Simulation summary

Within r2SCAN, YS2 (C2/m) (at 600 K) is found to have a lattice thermal conductivity (k_L) of 3.9 W m⁻¹ K⁻¹, an isotopically pure κ_ph of 3.9 W m⁻¹ K⁻¹, a lattice thermal conductivity at a grain size of 100 nm of 3.0 W m⁻¹ K⁻¹, a phonon thermal diffusivity D_ph of 2.2 mm²/s, a volumetric specific heat at constant volume of 1.76 MJ/(m³ K) and a heat-capacity-weighted anharmonic linewidth-to-frequency ratio in percent of 3.1. Within r2SCAN, Ca2Si5N8 (Cc) (for T = 600 K) is found to have a lattice thermal conductivity (k_L) of 3.7 W m⁻¹ K⁻¹, an isotopically pure κ_ph of 3.7 W m⁻¹ K⁻¹, a lattice thermal conductivity at a grain size of 100 nm of 3.1 W m⁻¹ K⁻¹, a phonon thermal diffusivity D_ph of 1.3 mm²/s, a volumetric specific heat at constant volume of 2.93 MJ/(m³ K) and a heat-capacity-weighted anharmonic linewidth-to-frequency ratio in percent of 2.6. Within r2SCAN, BaMg2O3 (Immm) (for T = 600 K) is found to have an a-axis lattice thermal conductivity of 4.9 W m⁻¹ K⁻¹, a κ_lat (b axis) of 5.7 W m⁻¹ K⁻¹ and a κ_L,c of 4.0 W m⁻¹ K⁻¹. Within r2SCAN+U, BaCe2O4 (Pnma) (for T = 300 K) is found to have an a-axis lattice thermal conductivity of 1.9 W m⁻¹ K⁻¹, a κ_lat (b axis) of 4.1 W m⁻¹ K⁻¹ and a κ_L,c of 1.8 W m⁻¹ K⁻¹. Within r2SCAN, CsVP2S7 (C2) (for T = 300 K) is found to have a lattice thermal conductivity (k_L) of 0.65 W m⁻¹ K⁻¹, an isotopically pure κ_ph of 0.65 W m⁻¹ K⁻¹, a lattice thermal conductivity at a grain size of 100 nm of 0.61 W m⁻¹ K⁻¹, a phonon thermal diffusivity D_ph of 0.48 mm²/s, a volumetric specific heat at constant volume of 1.36 MJ/(m³ K) and a heat-capacity-weighted anharmonic linewidth-to-frequency ratio in percent of 3.7. Within r2SCAN, calcium zinc oxysulfide (CaZnOS) (P63mc) (for T = 300 K) is found to have an a-axis lattice thermal conductivity of 7.6 W m⁻¹ K⁻¹, a κ_lat (b axis) of 7.6 W m⁻¹ K⁻¹ and a κ_L,c of 6.0 W m⁻¹ K⁻¹. A-type europium sesquioxide (for T = 300 K) was studied in r2SCAN, where its lattice thermal conductivity (k_L) equals 6.6 W m⁻¹ K⁻¹, its isotopically pure κ_ph equals 6.6 W m⁻¹ K⁻¹, its lattice thermal conductivity at a grain size of 100 nm equals 4.6 W m⁻¹ K⁻¹, its phonon thermal diffusivity D_ph equals 2.7 mm²/s, its volumetric specific heat at constant volume equals 2.46 MJ/(m³ K) and its heat-capacity-weighted anharmonic linewidth-to-frequency ratio in percent equals 2.6. Experiment gives Eu2O3 (Ia-3) a thermal conductivity of 3.42 W/(m K) (298 K). Ba3MgIr2O9 (P-3m1) (for T = 600 K) was studied in r2SCAN (remark: metallic, and in good metals electrons carry most of the heat; the lattice part leaves out scattering by electrons, so may be too high), where its a-axis lattice thermal conductivity equals 3.2 W m⁻¹ K⁻¹, its κ_lat (b axis) equals 3.2 W m⁻¹ K⁻¹ and its κ_L,c equals 2.8 W m⁻¹ K⁻¹. CrMoSiO6 (P42nm) (for T = 300 K) was studied in r2SCAN+U, where its a-axis lattice thermal conductivity equals 31 W m⁻¹ K⁻¹, its κ_lat (b axis) equals 31 W m⁻¹ K⁻¹ and its κ_L,c equals 31 W m⁻¹ K⁻¹. bunsenite (nickel monoxide) (for T = 600 K) was studied in r2SCAN+U, where its lattice thermal conductivity (k_L) equals 17 W m⁻¹ K⁻¹, its isotopically pure κ_ph equals 18 W m⁻¹ K⁻¹, its lattice thermal conductivity at a grain size of 100 nm equals 10 W m⁻¹ K⁻¹, its phonon thermal diffusivity D_ph equals 4.0 mm²/s, its volumetric specific heat at constant volume equals 4.28 MJ/(m³ K) and its heat-capacity-weighted anharmonic linewidth-to-frequency ratio in percent equals 3.3. BeGeSb2 (I-42d) (for T = 300 K) was studied in r2SCAN+rVV10, where its a-axis lattice thermal conductivity equals 38 W m⁻¹ K⁻¹, its κ_lat (b axis) equals 38 W m⁻¹ K⁻¹ and its κ_L,c equals 36 W m⁻¹ K⁻¹. Na2MoO4 (Fd-3m) (at 600 K) was studied in r2SCAN, where its lattice thermal conductivity (k_L) equals 1.6 W m⁻¹ K⁻¹, its isotopically pure κ_ph equals 1.6 W m⁻¹ K⁻¹, its lattice thermal conductivity at a grain size of 100 nm equals 1.5 W m⁻¹ K⁻¹, its phonon thermal diffusivity D_ph equals 0.55 mm²/s, its volumetric specific heat at constant volume equals 2.87 MJ/(m³ K) and its heat-capacity-weighted anharmonic linewidth-to-frequency ratio in percent equals 6.7.